First-principles data

BiZnF5 (C2/c) by r2SCAN meta-GGA => ⟨V_Bader⟩(Bi) 18.0 Å3, ⟨V_Bader⟩(Zn) 9.9 Å3, ⟨V_Bader⟩(F) 16.8 Å3
hexagonal Hf6Sn2Si (P-62m) by r2SCAN meta-GGA => ⟨V_Bader⟩(Hf) 17.8 Å3, ⟨V_Bader⟩(Sn) 29.3 Å3, ⟨V_Bader⟩(Si) 23.2 Å3
tetragonal Sc2MgCrC (P4/mmm) by r2SCAN meta-GGA => ⟨V_Bader⟩(Sc) 13.2 Å3, ⟨V_Bader⟩(Mg) 13.5 Å3, ⟨V_Bader⟩(Cr) 24.9 Å3, ⟨V_Bader⟩(C) 16.3 Å3
orthorhombic LaCoZr2N4 (Cmcm) by r2SCAN meta-GGA => ⟨V_Bader⟩(La) 18.1 Å3, ⟨V_Bader⟩(Co) 9.6 Å3, ⟨V_Bader⟩(Zr) 11.1 Å3, ⟨V_Bader⟩(N) 13.1 Å3
hexagonal ScFeP (P-62m) by r2SCAN meta-GGA => ⟨V_Bader⟩(Sc) 9.9 Å3, ⟨V_Bader⟩(Fe) 13.2 Å3, ⟨V_Bader⟩(P) 19.3 Å3
orthorhombic Zn7O2(AsO6)(AsO4) (Imma) by r2SCAN meta-GGA => ⟨V_Bader⟩(Zn) 9.3 Å3, ⟨V_Bader⟩(As) 6.8 Å3, ⟨V_Bader⟩(O) 12.1 Å3
BaCuZnGa2 (I-4m2) by r2SCAN meta-GGA => ⟨V_Bader⟩(Ba) 25.8 Å3, ⟨V_Bader⟩(Cu) 18.3 Å3, ⟨V_Bader⟩(Zn) 18.3 Å3, ⟨V_Bader⟩(Ga) 21.9 Å3
tetragonal Sr8Cr3RuO16 (I422) by r2SCAN+U => ⟨V_Bader⟩(Sr) 16.1 Å3, ⟨V_Bader⟩(Cr) 6.8 Å3, ⟨V_Bader⟩(Ru) 9.5 Å3, ⟨V_Bader⟩(O) 13.2 Å3
monoclinic Pd8GeAs2 (C2/m) by r2SCAN meta-GGA => ⟨V_Bader⟩(Pd) 15.9 Å3, ⟨V_Bader⟩(Ge) 12.9 Å3, ⟨V_Bader⟩(As) 14.1 Å3
triclinic C11H14BrNO2 (P-1) by r2SCAN+rVV10 => ⟨V_Bader⟩(C) 9.3 Å3, ⟨V_Bader⟩(H) 5.8 Å3, ⟨V_Bader⟩(O) 16.1 Å3, ⟨V_Bader⟩(N) 12.2 Å3, ⟨V_Bader⟩(Br) 36.5 Å3
orthorhombic La5Sb4S (Immm) by r2SCAN+rVV10 => ⟨V_Bader⟩(La) 24.2 Å3, ⟨V_Bader⟩(Sb) 43.7 Å3, ⟨V_Bader⟩(S) 33.1 Å3
tetragonal La2Rh4SnAs3 (P-4m2) by r2SCAN meta-GGA => ⟨V_Bader⟩(La) 21.0 Å3, ⟨V_Bader⟩(Rh) 19.2 Å3, ⟨V_Bader⟩(Sn) 18.5 Å3, ⟨V_Bader⟩(As) 18.5 Å3
monoclinic PtAuGe3 (C2/m) by r2SCAN meta-GGA => ⟨V_Bader⟩(Pt) 21.6 Å3, ⟨V_Bader⟩(Au) 23.0 Å3, ⟨V_Bader⟩(Ge) 17.1 Å3
LaRhIr2Al4 (R-3m) by r2SCAN meta-GGA => ⟨V_Bader⟩(La) 24.4 Å3, ⟨V_Bader⟩(Rh) 19.7 Å3, ⟨V_Bader⟩(Ir) 31.4 Å3, ⟨V_Bader⟩(Al) 8.0 Å3
tetragonal BaRh2Ga2 (I4/mmm) by r2SCAN meta-GGA => ⟨V_Bader⟩(Ba) 25.0 Å3, ⟨V_Bader⟩(Rh) 21.4 Å3, ⟨V_Bader⟩(Ga) 17.9 Å3
orthorhombic Cs2LiP (Cmcm) by r2SCAN+rVV10 => ⟨V_Bader⟩(Cs) 39.0 Å3, ⟨V_Bader⟩(Li) 4.6 Å3, ⟨V_Bader⟩(P) 54.7 Å3
Cs2TiCl2F4 (C2/m) by r2SCAN+rVV10 => ⟨V_Bader⟩(Cs) 35.9 Å3, ⟨V_Bader⟩(Ti) 7.0 Å3, ⟨V_Bader⟩(Cl) 30.2 Å3, ⟨V_Bader⟩(F) 16.2 Å3
rhombohedral Hf2Rh3Sn2 (R3m) by r2SCAN meta-GGA => ⟨V_Bader⟩(Hf) 13.9 Å3, ⟨V_Bader⟩(Rh) 20.1 Å3, ⟨V_Bader⟩(Sn) 20.3 Å3
triclinic C6H13N3O11P2Zn2 (P-1) by r2SCAN+rVV10 => ⟨V_Bader⟩(N) 14.0 Å3, ⟨V_Bader⟩(H) 3.5 Å3, ⟨V_Bader⟩(Zn) 11.0 Å3, ⟨V_Bader⟩(C) 7.9 Å3, ⟨V_Bader⟩(P) 2.8 Å3, ⟨V_Bader⟩(O) 16.9 Å3
tetragonal Pt6InBi (P4/mmm) by r2SCAN meta-GGA => ⟨V_Bader⟩(Pt) 17.6 Å3, ⟨V_Bader⟩(In) 12.8 Å3, ⟨V_Bader⟩(Bi) 16.5 Å3
tetragonal SmPd2Si2 (I4/mmm) by r2SCAN meta-GGA => ⟨V_Bader⟩(Sm) 17.8 Å3, ⟨V_Bader⟩(Pd) 18.8 Å3, ⟨V_Bader⟩(Si) 15.7 Å3
orthorhombic Nb2Ru2Zn (Cmcm) by r2SCAN meta-GGA => ⟨V_Bader⟩(Nb) 13.8 Å3, ⟨V_Bader⟩(Ru) 18.0 Å3, ⟨V_Bader⟩(Zn) 12.7 Å3
orthorhombic Rb2CrSe2 (Ibam) by r2SCAN+rVV10 => ⟨V_Bader⟩(Rb) 30.1 Å3, ⟨V_Bader⟩(Cr) 14.4 Å3, ⟨V_Bader⟩(Se) 42.7 Å3
Tl4SeIF (P21/m) by r2SCAN+rVV10 => ⟨V_Bader⟩(Tl) 30.0 Å3, ⟨V_Bader⟩(Se) 33.0 Å3, ⟨V_Bader⟩(I) 45.3 Å3, ⟨V_Bader⟩(F) 14.3 Å3